With r2SCAN, we obtain for PuGa2 [P6/mmm] a unit cell volume (Z = 1) of 60.32 Å³.